DFT results

With r2SCAN shifted to the HSE06 gap, we obtain for CaAgF₆ (space group C2/m, #12) a theoretical excess of the optical onset over the energy gap of 0.09 eV, a direct-transition absorption onset at α = 10 × 10⁴ cm⁻¹ of 2.25 eV and an ideal solar conversion efficiency of a 0.5 micron thick PV cell without phonon-assisted absorption of 18.4 %.
Calculations on MgCd₃O₄ (space group P4̄3m, #215) with r²SCAN yield a vibrational Helmholtz free energy at 50 K of 54 meV atom⁻¹, a vibrational Helmholtz free energy at 100 K of 50 meV atom⁻¹, a vibrational Helmholtz free energy at 200 K of 36 meV atom⁻¹, a vibrational Helmholtz free energy at 298 K of 14 meV atom⁻¹, a vibrational Helmholtz free energy at 600 K of -92 meV atom⁻¹ and a vibrational Helmholtz free energy at 1000 K of -290 meV atom⁻¹.
Calculations on MoSe₂ (space group R3̄m, #166) with r2SCAN+rVV10 yield a DOS within ~0.2 eV of EF of 0.323 states/eV per atom and a ⟨vF⟩ of 3.672 10⁵ m/s.
Calculations on a configurationally random alloy of AgIn(Te₀.₆₂₅Se₀.₃₇₅)₂ (space group I4̄2d, #122) with r2SCAN+rVV10 yield a mixing enthalpy of 8.5 meV atom⁻¹, a ΔH_mix/[x(1 − x)] of 0.072 eV per shared site, a ρ of 5.89 g/cc and a unit-cell volume increase over the Vegard value of -0.2 %.
Calculations on NaAuO₂ (space group Cmcm, #63) (at 300 K) with r²SCAN yield a 50% thermal conductivity accumulation frequency at 100 nm grain size of 85 cm-1 and a 90% thermal conductivity accumulation frequency at 100 nm grain size of 247 cm-1.
With r²SCAN, we obtain for Rb3KRh2O6 (space group C2/m) an electron effective mass along the b axis of 28 m₀.
Calculations on Rb₂ZnTiS₄ (space group Fddd, #70) with r2SCAN+rVV10 yield an energy above the ground-state hull of 9 meV atom⁻¹, an atomisation energy per atom of 4.02 eV atom⁻¹ and a ρ of 3.09 g/cc.
With r²SCAN, we obtain for Ti₄FeRu₅ (space group P4/mmm, #123) a volume scaling exponent of the magnetic moment of 0.48 and a B of 227 GPa.
With r2SCAN+rVV10, we obtain for Nb₃Si₂(100) covered by K(110) an ideal work of separation of 0.891 J m-2, a shortest distance across the interface of 3.27 Å and a contact potential of -1.02 eV.
Calculations on holes in NaPdPS4 (space group I4/mcm) with r2SCAN + spin-orbit coupling (remark: The undoped crystal's own electrons and holes change the coefficient by 10 μV/K or more up to 10¹⁸ per cm³ at 900 K, and the second set's often at heavier doping and lower temperature too. Those values hang on the gap, and on giving electrons and holes the same relaxation time. r2SCAN usually makes a gap too narrow. HSE06 gives these bands a gap of 2.25 eV) yield a maximum PF/τ at 300 K of 5.4 ×10¹⁰ W/(m K² s), a maximum PF/τ at 600 K of 16 ×10¹⁰ W/(m K² s) and a maximum PF/τ at 900 K of 23 ×10¹⁰ W/(m K² s).
With HSE, we obtain for NiTeSe₃ (space group C2/m, #12) a theoretical Eg (with SOC) of 0.00 eV.
Calculations on AgTi7 (space group Fm-3m) with RPA@r2SCAN yield a formation energy from the elements of 0.10 eV atom⁻¹.